DFT results

With r2SCAN+rVV10, we obtain for rhombohedral TcTe$_2$Cl$_{12}$ (space group R-3m) a net magnetic moment μ of 0.00 μB/atom. With hybrid DFT (HSE06), we obtain for rhombohedral Ti$_2$Te$_3$Se$_3$O$_{16}$ (space group R-3) a net magnetic moment μ of 0.00 μB/atom. With DFT (r2SCAN), we obtain for monoclinic Y$_2$Pt$_3$Si (space group P2$_1$) a net magnetic moment μ of 0.00 μB/atom. Calculations on monoclinic CsBC$_2$O$_6$ (space group C2) with DFT-PBE yield a net magnetic moment μ of 0.00 μB/atom. Calculations on hexagonal CuScTe$_2$ (space group P6$_3$mc) with hybrid DFT (HSE06) yield a net magnetic moment μ of 0.00 μB/atom. With r2SCAN+D4, we obtain for triclinic NbIBr$_3$ (space group P-1) a net magnetic moment μ of 0.00 μB/atom. Calculations on tetragonal Rb$_2$SnTe$_5$ (space group I4/mcm) with r2SCAN+rVV10 yield a net magnetic moment μ of 0.00 μB/atom. With DFT (r2SCAN), we obtain for monoclinic MnGeTe$_3$ (space group C2/m) a net magnetic moment μ of 0.80 μB/atom. With DFT-PBEsol, we obtain for Ni4Be3Ge (space group P4/mmm) a net magnetic moment μ of 0.00 μB/atom. Calculations on orthorhombic CrHfTaO$_6$ (space group Fdd2) with DFT-PBE yield a net magnetic moment μ of 0.00 μB/atom. With DFT (r2SCAN), we obtain for RbAlTiO4 (space group P21) a net magnetic moment μ of 0.00 μB/atom. Calculations on monoclinic La$_2$O(CN$_2$)$_2$ (space group C2/c) with DFT (r2SCAN) yield a net magnetic moment μ of 0.00 μB/atom. With r2SCAN+U, we obtain for monoclinic Li$_2$NiF$_5$ (space group Cm) a net magnetic moment μ of 0.00 μB/atom. Calculations on monoclinic CsAu$_2$TaS$_4$ (space group P2) with DFT (r2SCAN) yield a net magnetic moment μ of 0.00 μB/atom. Calculations on CoCO3 (space group R-3c) with r2SCAN+U yield a net magnetic moment μ of 0.00 μB/atom. Calculations on rhombohedral Na$_2$Ti$_5$C$_3$O$_4$ (space group R-3m) with DFT (r2SCAN) yield a net magnetic moment μ of 0.00 μB/atom.